Within r2SCAN, Ga3AlO6 (R-3) is found to have a mean atomic volume Vat (T = 300 K) of 9.46 Å^3/atom, a mass density at 300 K of 5.83 g/cc, a B_static of 239 GPa, a bulk modulus K at T = 0 K of 232 GPa, a bulk modulus K at T = 300 K of 230 GPa and a heat capacity Cp at 300 K of 181 J/(mol K).